[DFT-PBEsol] Ca2CdZnSe4 (space group Amm2): formation energy = -1.11 eV/atom
[N12] monoclinic Cd4SSe2SnTe2 (space group C2/m, #12) (remark: doubtful: it includes the strain energy of another functional's geometry): formation energy = -0.30 eV/atom
[r2SCAN+U+rVV10] Cs3TlV2Br9 (space group C2/m): formation energy = -1.46 eV/atom
[DFT-HSE06] triclinic Ti-Co-Ni compound Ti4CoNi3 (space group P-1, #2), P-1 order with 50% unlike pairs (remark: doubtful: it includes the strain energy of another functional's geometry): formation energy = -0.31 eV/atom
[r2SCAN+rVV10] tetragonal rubidium potassium iodide RbK4I5 (space group I4/mmm, #139): formation energy = -1.69 eV/atom
[DFT-HSE06] cubic Y-Zr compound Y3Zr (space group Pm-3m, #221): formation energy = 0.18 eV/atom
[DFT-HSE06] Cs3CuSi4 (space group Pmmn): formation energy = -0.09 eV/atom
[r2SCAN+U] Bi0.75Sc0.25FeO3 (space group R3c, #161), randomly substituted solid solution: formation energy = -1.82 eV/atom
[DFT-r2SCAN] ZrNbMn3Zn (space group P-3m1): formation energy = -0.12 eV/atom
[DFT-r2SCAN] trigonal Ti-Mo-Cu compound Ti3MoCu2 (space group P-3m1, #164): formation energy = -0.09 eV/atom
[rVV10] CsGdZnTe3 (space group Cmcm): formation energy = -1.10 eV/atom
[r2SCAN+D3(BJ)] monoclinic titanium tin sulfide Ti4SnS10 (space group C2/m, #12): formation energy = -1.35 eV/atom
[DFT-r2SCAN] tetragonal scandium magnesium zirconium oxide ScMgZr2O (space group P4/mmm, #123): formation energy = -1.19 eV/atom
[SevenNet-l3i5 (machine-learned potential)] monoclinic iron gold antimonide FeAuSb4 (space group P2/m, #10): formation energy = -0.08 eV/atom
[DFT-r2SCAN] HfTaMoFe6 (space group I41md): formation energy = -0.06 eV/atom
[rVV10] hexagonal SeSnTe (space group P6_3mc, #186) (remark: doubtful: it relaxed to a cell whose proportions differ from the given one's by over 8%): formation energy = -0.16 eV/atom
[DFT-r2SCAN] cubic uranium osmium boride U4Os7B6 (space group Im-3m, #229): formation energy = -0.23 eV/atom
[DFT-HSE06] tetragonal magnesium aluminum selenide Mg4AlSe5 (space group I4/mmm, #139) (remark: doubtful: it includes the strain energy of another functional's geometry): formation energy = -1.21 eV/atom
[r2SCAN+rVV10] monoclinic tin sulfide Sn3S5 (space group P2_1/m, #11): formation energy = -0.51 eV/atom
[DFT-r2SCAN] hexagonal Sc-Ni-Ga compound ScNi3Ga2 (space group P6_3/mmc, #194): formation energy = -0.56 eV/atom
[DFT-r2SCAN] tetragonal potassium lanthanum plutonium oxide K4LaPu3O12 (space group I4/mmm, #139): formation energy = -2.73 eV/atom
[DFT-r2SCAN] inverse perovskite InLu3N: formation energy = -1.14 eV/atom
[PET-OMAD-S (machine-learned potential)] Hf2Zn (space group I4/mmm): formation energy = -0.18 eV/atom
[r2SCAN+rVV10] C9H8AgN5O3S2 (space group P21): formation energy = -0.03 eV/atom